Simulation summary

Crystal, Symmetry, Theory, Layer thickness between outermost nuclei [Å], Layer strain when freed [%], Layer spacing in the crystal [Å], Shortest contact between layers [Å]
YCo, R-3m, r2SCAN+rVV10, 3.57, 1.3, 6.89, 3.85